First-principles data

We ran r2SCAN+U on stibivanite-2O (VSb2O5) (evaluated at temperature T = 300 K) and found that its lattice thermal conductivity (a) is 5.0 W/(m K), its lattice thermal conductivity (b) is 1.8 W/(m K) and its lattice thermal conductivity (c) is 0.96 W/(m K).